Computed values

Within r²SCAN, AlGaCo₄Ti₂ in P4/mmm is found to have an elastic constant (C11) of 338 GPa, an elastic constant (C12) of 68.8 GPa, an elastic constant (C13) of 119 GPa, an elastic constant (C33) of 285 GPa, an elastic constant (C44) of 140 GPa and an elastic constant (C66) of 101 GPa. Within r²SCAN, Y₄SeS₃ in P6₃/mmc is found to have an elastic constant (C11) of 139 GPa, an elastic constant (C12) of 67.7 GPa, an elastic constant (C13) of 72.3 GPa, an elastic constant (C33) of 144 GPa and an elastic constant (C44) of 75.8 GPa.